Simulation summary

tetragonal Si3Tc2Zn [#99]; r²SCAN; cell volume V: 78.06 Å³; number of formula units Z: 1
Mg3TaRh4 [R-3m]; rMS-RPBEl; cell volume V (hexagonal axes, Z = 3): 363.8 Å³; volume per atom: 15.16 Å³
L12 NiPt3; vdW-DF-C09; cell volume V: 56.10 Å³; number of atoms in the cell: 4
NiCoSe2 [Cm]; r²SCAN; cell volume V: 154.2 Å³; number of atoms in the cell: 8
rhombohedral Cs2F12Mo3Na [#166]; r²SCAN+U; cell volume V (hexagonal axes): 986.0 Å³; number of formula units Z: 3
hexagonal Na2O2 [#189]; r²SCAN+rVV10; cell volume V (12 atoms): 143.6 Å³; volume per atom: 11.97 Å³
BGO (Bi4Ge3O12); optB86b-vdW; cell volume V: 1168 Å³; number of atoms in the cell: 76; volume per atom: 15.37 Å³
Ga4SbAs3 [P-43m]; GGA-PBE; cell volume V: 201.9 Å³; number of atoms in the cell: 8
orthorhombic Cu2S4SnZn [#40]; MACE-MPA-0 (machine-learned potential); cell volume V (32 atoms): 651.8 Å³
Ag2HgSnS2Te2 [Aem2]; r²SCAN; cell volume V: 931.7 Å³; number of atoms in the cell: 32
orthorhombic B4P3TiV4 [#38]; r²SCAN+rVV10; cell volume V (Z = 2): 254.9 Å³
monoclinic MoSi2Zr [#11]; PET-OMat-S (machine-learned potential) (remark: doubtful: it relaxed to a cell whose proportions differ from the given one's by over 8%); cell volume V (Z = 2): 126.9 Å³; volume per atom: 15.87 Å³